r2SCAN predicts that BaIr3Sn2 (space group P6/mmm) has a wavelength (dip in reflectance) of 690 nm and a reflectance (dip in reflectance) of 57 %. r2SCAN predicts that SrPd2As2 (space group #139) has a wavelength (dip in reflectance) of 580 nm and a reflectance (dip in reflectance) of 41 %. r2SCAN gives MnNiCuGa (space group #216) a wavelength (dip in reflectance) of 400 nm and a reflectance (dip in reflectance) of 37 %. r²SCAN+rVV10 predicts that USbSe (space group #129) has a wavelength (dip in reflectance) of 530 nm and a reflectance (dip in reflectance) of 29 %. r²SCAN+rVV10 gives Sr3Bi4 (space group #63) a wavelength (dip in reflectance) of 480 nm and a reflectance (dip in reflectance) of 45 %. r2SCAN predicts that NbNi2Zn2 (space group #65) has a wavelength (dip in reflectance) of 480 nm and a reflectance (dip in reflectance) of 51 %. r2SCAN gives MgZnGa (space group #38) a wavelength (dip in reflectance) of 610 nm and a reflectance (dip in reflectance) of 64 %. r2SCAN gives Y3CuAl3Ge2 (space group #189) a wavelength (dip in reflectance) of 530 nm and a reflectance (dip in reflectance) of 50 %. r2SCAN predicts that ZrCuZn11 (space group #12) has a wavelength (dip in reflectance) of 530 nm and a reflectance (dip in reflectance) of 53 %. r2SCAN gives VRhIr (space group #63) a wavelength (dip in reflectance) of 700 nm and a reflectance (dip in reflectance) of 63 %. r2SCAN gives Zr2AsN (space group #194) a wavelength (dip in reflectance) of 450 nm and a reflectance (dip in reflectance) of 46 %. r²SCAN+U predicts that double perovskite BaLaMn2O6 has a wavelength (dip in reflectance) of 500 nm and a reflectance (dip in reflectance) of 6 %. r2SCAN predicts that MoMnIrGe (space group #216) has a wavelength (dip in reflectance) of 660 nm and a reflectance (dip in reflectance) of 50 %. r2SCAN predicts that Ca2MgIn2 (space group #127) has a wavelength (dip in reflectance) of 440 nm and a reflectance (dip in reflectance) of 44 %. r2SCAN gives Ca6Tl5Sn (space group #65) a wavelength (dip in reflectance) of 460 nm and a reflectance (dip in reflectance) of 45 %. r²SCAN+rVV10 gives NbBi2 (space group I4/mcm) a wavelength (dip in reflectance) of 510 nm and a reflectance (dip in reflectance) of 51 %.